Calculated properties

## C1 Cu1 F6 O1 P1 (P2$_1$3, cubic), element: O
BSE on r2SCAN results
Bethe-Salpeter exciton binding energy E$_b$ of the first O 1s absorption peak: 7.3 eV
O K-edge XLD: 0.00 Mb

## a-W$_5$TiB$_4$
DFT-r2SCAN results
remark: a learned potential made the glass; this method failed its lab check
thermal conductivity k at 300 K: 4.56 W/mK
k$_e$ (T = 300 K): 4.09 W/mK
vibrational thermal conductivity κ$_{vib}$ (300 K): 0.48 W/mK

## Co1 Ga4 Sm1 (Cmcm, orthorhombic)
DFT-r2SCAN results
Sm 5d projected DOS at the Fermi level (states/eV per Sm atom): 0.35
Co 3d projected DOS at the Fermi level (states/eV per Co atom): 0.63
Ga 4s projected DOS at the Fermi level (states/eV per Ga atom): 0.043
Ga 4p projected DOS at the Fermi level (states/eV per Ga atom): 0.18

## HfRuTiSi2 (I-4m2)
DFT-PBEsol results
elastic stiffness constant C$_{33}$: 309.0 GPa
elastic stiffness constant C$_{44}$: 68.83 GPa
Voigt-Reuss-Hill Poisson ratio ν$_{VRH}$: 0.355
longitudinal wave speed c$_L$ in a polycrystal: 5.585 km s⁻¹
transverse sound velocity v$_t$ of the polycrystalline aggregate: 2.647 km s⁻¹
Debye temperature derived from elastic moduli: 355.6 K